Calculated properties

When InBAsSb (R3m) is calculated with PBEsol, the unit cell volume (hexagonal axes) is 248.6 Å³ and the number of atoms in the cell is 12.
We ran r²SCAN on V5W2Ir (I4/mmm) and found that its unit cell volume (16 atoms) is 222.1 Å³.
We ran r2SCAN+rVV10 on Pb5TiO8 (Cccm) and found that its unit cell volume is 955.9 Å³ and its number of atoms in the cell is 56.
When Sr2Ni4GeSi (P-3m1) is calculated with r²SCAN, the unit cell volume is 149.3 Å³ and the number of atoms in the cell is 8.
When CoNi2Cu2 (C2) is calculated with PET-OMat-S (machine-learned potential), the unit cell volume is 111.5 Å³ and the number of formula units Z is 2.
We ran r2SCAN+rVV10 on Cs12Ag5BiAuTa5Te20Se4 (F222) and found that its unit cell volume is 7528 Å³ and its number of atoms in the cell is 192.
When Li4GeSiO6 (C2) is calculated with r²SCAN, the unit cell volume is 190.6 Å³, the number of atoms in the cell is 24 and the volume per atom is 7.940 Å³.
When K2CrCl4 (P4/mmm) is calculated with r2SCAN+U+rVV10, the unit cell volume is 202.0 Å³ and the number of atoms in the cell is 7.
We ran PBEsol on BaSrO4 (Pmn21) and found that its unit cell volume is 227.6 Å³ and its number of formula units Z is 2.
We ran r²SCAN on CrC (Cmcm) and found that its unit cell volume (Z = 4) is 64.80 Å³.
When Ti4PtSe10 (P-3m1) is calculated with rev-vdW-DF2, the unit cell volume (Z = 1) is 324.4 Å³.
When ScNb3O6 (P6_3/mcm) is calculated with PBEsol, the unit cell volume (Z = 2) is 233.2 Å³ and the volume per atom is 11.66 Å³.
When SrSbBr (Fdd2) is calculated with SevenNet-0 (machine-learned potential), the unit cell volume is 869.6 Å³ and the number of atoms in the cell is 24.
We ran r²SCAN on SrCaRh2Zn (Imm2) and found that its unit cell volume is 212.2 Å³, its number of atoms in the cell is 10 and its volume per atom is 21.22 Å³.
We ran PBE on rocksalt InSe (Fm-3m) and found that its unit cell volume is 207.6 Å³ and its number of atoms in the cell is 8.
We ran HSE06 on Sc4In3N7 (R3m) and found that its unit cell volume (hexagonal axes) is 495.8 Å³ and its number of atoms in the cell is 42.
When Tl2CrVCl6 (C2) is calculated with r²SCAN, the unit cell volume is 1022 Å³, the number of formula units Z is 4 and the volume per atom is 25.55 Å³.
When BaAgIn4 (Cmcm) is calculated with r²SCAN, the unit cell volume (Z = 4) is 653.8 Å³ and the volume per atom is 27.24 Å³.
When Li6ZrSn (Amm2) is calculated with r2SCAN+rVV10, the unit cell volume is 313.9 Å³, the number of atoms in the cell is 16 and the volume per atom is 19.62 Å³.
When antiperovskite Sr3SnO is calculated with PET-OMAD-S (machine-learned potential), the unit cell volume is 131.9 Å³ and the number of formula units Z is 1.
We ran HSE06 on tetragonal CaWO4 and found that its unit cell volume (24 atoms) is 315.8 Å³.
We ran r²SCAN on YZn2 (Imma) and found that its unit cell volume (12 atoms) is 236.6 Å³.
When BaRh2Si9 (C2/c) is calculated with HSEsol, the unit cell volume is 808.3 Å³ and the number of formula units Z is 4.
When CaLaRh (P3m1) is calculated with r2SCAN+rVV10, the unit cell volume (3 atoms) is 95.37 Å³ and the volume per atom is 31.79 Å³.
When Sr2CoWO6 (I4/m) is calculated with r²SCAN, the unit cell volume is 247.0 Å³ and the number of atoms in the cell is 20.
We ran BLYP on AgGaC (F-43m) and found that its unit cell volume (12 atoms) is 184.4 Å³.
When TaTiN (P31m) is calculated with r2SCAN-L, the unit cell volume is 115.1 Å³ and the number of atoms in the cell is 9.
We ran r²SCAN on KPd3As4 (P6/mmm) and found that its unit cell volume (8 atoms) is 206.0 Å³.
We ran rigid-ion Morse (force field) on CaZn4O5 (I4/mmm) and found that its unit cell volume is 205.4 Å³ and its number of formula units Z is 2.
When Y3Mg9Pd2 (Immm) is calculated with r²SCAN, the unit cell volume is 642.6 Å³ and the number of atoms in the cell is 28.
When NiAl2 (Fm-3m) is calculated with r²SCAN, the unit cell volume (12 atoms) is 178.8 Å³.
We ran PET-OMAD-S (machine-learned potential) on ordered In0.75Ga0.25N (Cm) and found that its unit cell volume is 231.0 Å³ and its number of atoms in the cell is 16.